First-principles data

The (001) surface of β′-molybdic oxide was studied in the study of adsorption in HSE06 (starting from r2SCAN's structures), where its Ead of H using HSE06 equals -0.74 eV.